1. trigonal Ba$_{3}$Pt$_{4}$Zn$_{2}$In$_{2}$ (P-3m1, No. 164): r2SCAN meta-GGA mean Bader basin volume (Ba) 26.9 Å³, mean Bader basin volume (Pt) 32.1 Å³, mean Bader basin volume (Zn) 19.4 Å³, mean Bader basin volume (In) 21.7 Å³
2. Rb2(NH3)2C2 (C2/m): r2SCAN meta-GGA (remark: without LO-TO splitting) highest zone-center phonon 3310 cm⁻¹